We ran DFT-r2SCAN on LaNi2BiAs [P4/nmm] and found that its unscreened free-carrier plasma energy ħω_p is 3.59 eV, its lowest principal unscreened plasma frequency is 2.58 eV, its lowest plasmon energy is 14.49 eV, its fraction of incident sunlight absorbed by an opaque specimen is 47 %, its T_vis of a 10 nm film is 30 % and its width of the hyperbolic frequency range is 0.00 eV.

When Pd₅Cu₄Au [P4/mmm, tetragonal] is calculated with DFT-r2SCAN, the unscreened free-carrier plasma energy ħω_p is 5.73 eV, the lowest principal unscreened plasma frequency is 5.30 eV, the plasmonic figure of merit −ε′/ε″ at 633 nm is 0.44, the fraction of incident sunlight absorbed by an opaque specimen is 36 %, the T_vis of a 10 nm film is 26 % and the width of the hyperbolic frequency range is 0.00 eV.

We ran DFT-r2SCAN on CaMg4Zn2 [Cmmm] and found that its unscreened free-carrier plasma energy ħω_p is 6.73 eV, its lowest principal unscreened plasma frequency is 6.17 eV, its lowest plasmon energy is 11.13 eV, its plasmonic figure of merit −ε′/ε″ at 633 nm is 1.3, its fraction of incident sunlight absorbed by an opaque specimen is 19 % and its T_vis of a 10 nm film is 26 %.

When Mn₃Ir [P4/mmm, tetragonal] is calculated with DFT-r2SCAN, the unscreened free-carrier plasma energy ħω_p is 3.53 eV, the lowest principal unscreened plasma frequency is 3.16 eV, the lowest plasmon energy is 13.66 eV, the fraction of incident sunlight absorbed by an opaque specimen is 47 %, the T_vis of a 10 nm film is 20 % and the width of the hyperbolic frequency range is 0.00 eV.

When Pt3Cu4Au2 [C2/m] is calculated with DFT-r2SCAN, the unscreened free-carrier plasma energy ħω_p is 5.04 eV, the lowest principal unscreened plasma frequency is 4.65 eV, the plasmonic figure of merit −ε′/ε″ at 633 nm is 0.54, the fraction of incident sunlight absorbed by an opaque specimen is 33 %, the T_vis of a 10 nm film is 25 % and the width of the hyperbolic frequency range is 0.00 eV.

When Ti₂PtAu [P4/mmm, tetragonal] is calculated with DFT-r2SCAN, the unscreened free-carrier plasma energy ħω_p is 5.29 eV, the lowest principal unscreened plasma frequency is 4.99 eV, the lowest plasmon energy is 12.14 eV, the plasmonic figure of merit −ε′/ε″ at 633 nm is 0.23, the fraction of incident sunlight absorbed by an opaque specimen is 40 % and the T_vis of a 10 nm film is 27 %.

When Hf₂AlSn₃ [Amm2, orthorhombic] is calculated with DFT-r2SCAN, the unscreened free-carrier plasma energy ħω_p is 3.52 eV, the lowest principal unscreened plasma frequency is 2.78 eV, the lowest plasmon energy is 15.96 eV, the fraction of incident sunlight absorbed by an opaque specimen is 44 %, the T_vis of a 10 nm film is 18 % and the width of the hyperbolic frequency range is 0.00 eV.

When Cu₂Ag₅ [I4/mmm, tetragonal] is calculated with DFT-r2SCAN, the unscreened free-carrier plasma energy ħω_p is 8.73 eV, the lowest principal unscreened plasma frequency is 8.34 eV, the plasmonic figure of merit −ε′/ε″ at 633 nm is 5.1, the fraction of incident sunlight absorbed by an opaque specimen is 13 %, the T_vis of a 10 nm film is 53 % and the width of the hyperbolic frequency range is 0.00 eV.

When CoNi₃Si₈ [Pm3̄m, cubic] is calculated with DFT-r2SCAN, the unscreened free-carrier plasma energy ħω_p is 4.77 eV, the lowest plasmon energy is 20.40 eV, the fraction of incident sunlight absorbed by an opaque specimen is 51 %, the T_vis of a 10 nm film is 34 % and the absorptive part ε2 of the interband dielectric function averaged from 800 to 2500 nm is 18.

We ran DFT-r2SCAN on La₂Zn₆In [P3̄m1, trigonal] and found that its unscreened free-carrier plasma energy ħω_p is 4.16 eV, its lowest principal unscreened plasma frequency is 3.95 eV, its lowest plasmon energy is 12.32 eV, its plasmonic figure of merit −ε′/ε″ at 633 nm is 0.39, its fraction of incident sunlight absorbed by an opaque specimen is 34 % and its T_vis of a 10 nm film is 22 %.

When Ti10RhSb5 [I422] is calculated with DFT-r2SCAN, the unscreened free-carrier plasma energy ħω_p is 2.00 eV, the lowest principal unscreened plasma frequency is 1.28 eV, the lowest plasmon energy is 17.74 eV, the plasmonic figure of merit −ε′/ε″ at 633 nm is 0.02, the fraction of incident sunlight absorbed by an opaque specimen is 45 % and the T_vis of a 10 nm film is 34 %.

When LaPd₃Pt₂ [P6/mmm, hexagonal] is calculated with DFT-r2SCAN, the unscreened free-carrier plasma energy ħω_p is 4.52 eV, the lowest principal unscreened plasma frequency is 3.48 eV, the lowest plasmon energy is 7.55 eV, the plasmonic figure of merit −ε′/ε″ at 633 nm is 0.18, the fraction of incident sunlight absorbed by an opaque specimen is 37 % and the T_vis of a 10 nm film is 20 %.

When ZrNiPdAl₅ [I4mm, tetragonal] is calculated with DFT-r2SCAN, the unscreened free-carrier plasma energy ħω_p is 3.90 eV, the lowest principal unscreened plasma frequency is 2.58 eV, the lowest plasmon energy is 17.12 eV, the fraction of incident sunlight absorbed by an opaque specimen is 45 %, the T_vis of a 10 nm film is 22 % and the width of the hyperbolic frequency range is 0.00 eV.

We ran DFT-r2SCAN on NaAuIn2 [Cmcm] and found that its unscreened free-carrier plasma energy ħω_p is 4.93 eV, its lowest principal unscreened plasma frequency is 3.82 eV, its lowest plasmon energy is 10.96 eV, its plasmonic figure of merit −ε′/ε″ at 633 nm is 0.45, its fraction of incident sunlight absorbed by an opaque specimen is 34 % and its T_vis of a 10 nm film is 23 %.

When MgNb2Ni9 [P4/mmm] is calculated with DFT-r2SCAN, the unscreened free-carrier plasma energy ħω_p is 2.12 eV, the lowest principal unscreened plasma frequency is 1.66 eV, the lowest plasmon energy is 15.08 eV, the fraction of incident sunlight absorbed by an opaque specimen is 36 %, the T_vis of a 10 nm film is 10 % and the width of the hyperbolic frequency range is 0.00 eV.

When Y3IrAu2Zn3 [P-62m] is calculated with DFT-r2SCAN, the unscreened free-carrier plasma energy ħω_p is 3.93 eV, the lowest principal unscreened plasma frequency is 3.34 eV, the lowest plasmon energy is 13.58 eV, the plasmonic figure of merit −ε′/ε″ at 633 nm is 0.48, the fraction of incident sunlight absorbed by an opaque specimen is 37 % and the T_vis of a 10 nm film is 33 %.